DFT results

| Formula | Space group | Functional | Result |
|---|---|---|---|
| K2NaRhI4Br2 | #12 | GGA-PBEsol | volume of the conventional unit cell (Z = 2) 732.7 Å³; volume per atom 36.64 Å³ |
| half-Heusler MnPdSb | F-43m | r²SCAN | volume of the conventional unit cell 246.8 Å³; number of atoms in the cell 12 |
| ZrSiN2 | #59 | DFT-LDA | volume of the conventional unit cell 77.50 Å³; number of formula units Z 2 |
| Ta3Al5 | #47 | GGA-PBE | volume of the conventional unit cell (Z = 1) 130.9 Å³; volume per atom 16.37 Å³ |
| Sr3InO | Pm-3m | GGA-PBEsol | volume of the conventional unit cell (Z = 1) 136.7 Å³ |
| beta1-Cu3Al | Fm-3m | HSE | volume of the conventional unit cell (16 atoms) 199.9 Å³ |
| La6Ni4N6Sb3P | Amm2 | HSE | volume of the conventional unit cell 698.6 Å³; number of atoms in the cell 40 |
| zinc oxide | - | GGA-PBE | volume of the conventional unit cell 49.60 Å³; number of atoms in the cell 4 |
| SmNiGe3 | #65 | GGA-PBE | volume of the conventional unit cell (Z = 4) 373.8 Å³ |
| NiAs-type MgTe | P63/mmc | r²SCAN | volume of the conventional unit cell 105.3 Å³; number of atoms in the cell 4 |
| In3AlSb4 | #121 | GGA-PBEsol | volume of the conventional unit cell 529.9 Å³; number of formula units Z 2 |
| Mg15CdTa8N24 | #1 | r2SCANh | volume of the conventional unit cell 636.0 Å³; number of atoms in the cell 48; volume per atom 13.25 Å³ |
| In2GeHfO7 | #8 | GGA-PBEsol | volume of the conventional unit cell (Z = 2) 308.5 Å³ |
| CdSnGe2O7 | C2 | GGA-PBEsol | volume of the conventional unit cell 284.9 Å³; number of formula units Z 2; volume per atom 12.95 Å³ |
| Nb3MoRu2 | #123 | TM | volume of the conventional unit cell 95.93 Å³; number of formula units Z 1 |
| nickel | #229 | GGA-PBEsol | volume of the conventional unit cell 20.93 Å³; number of atoms in the cell 2; volume per atom 10.47 Å³ |